DFT results

When Ag2MgSiS4 (space group Pc) is calculated with r2SCAN+rVV10, the unit cell volume is 342.6 Å³ and the number of formula units Z is 2.
We ran PET-OMAD-S (machine-learned potential) on fcc Pb and found that its cell volume is 120.2 Å³ and its number of atoms in the cell is 4.
When Zr2SnS2Se4 (space group P3m1) is calculated with HSE06+D3(BJ), the cell volume is 207.9 Å³ and the number of formula units Z is 1.
We ran r²SCAN on Sc2ZrZn3 (space group P4/mmm) and found that its unit-cell volume is 110.5 Å³ and its number of atoms in the cell is 6.
We ran PBEsol on AgCu2AsO4 (space group I-42m) and found that its volume of the conventional unit cell is 199.3 Å³, its number of formula units Z is 2 and its volume per atom is 12.46 Å³.
We ran r²SCAN on HfS2 (space group P-3m1) and found that its conventional cell volume (3 atoms) is 70.68 Å³.
We ran r²SCAN on KRhSn (space group P213) and found that its unit cell volume is 353.3 Å³, its number of atoms in the cell is 12 and its volume per atom is 29.44 Å³.
We ran r2SCAN+SOC on NbWRuC3 (space group Cm) and found that its unit cell volume (12 atoms) is 126.0 Å³.
We ran LDA on CsPbI3 (space group I4/mcm) and found that its unit cell volume (Z = 4) is 892.4 Å³ and its volume per atom is 44.62 Å³.
When MgInBi (space group F-43m) is calculated with SG4, the cell volume V is 341.8 Å³, the number of atoms in the cell is 12 and the volume per atom is 28.48 Å³.
We ran r²SCAN on Al5As3S3 (space group Pmm2) and found that its unit cell volume is 251.6 Å³ and its number of formula units Z is 1.
We ran r2SCAN+rVV10 on As (space group I-43m) and found that its unit cell volume is 252.7 Å³, its number of atoms in the cell is 8 and its volume per atom is 31.59 Å³.